When Zn2GaPN4 in Pc is calculated with r²SCAN, the mean atomic volume is 10.6 Å³/atom. We ran PBEsol on Cs2SeCl4Br2 in #139 and found that its mean atomic volume is 31.3 Å³/atom. We ran HSE06 on IrFe5 in #12 and found that its mean atomic volume is 12.8 Å³/atom. When ZnMgC3 in #10 (1 + 1 superlattice) is calculated with HSE06, the mean atomic volume is 12.3 Å³/atom.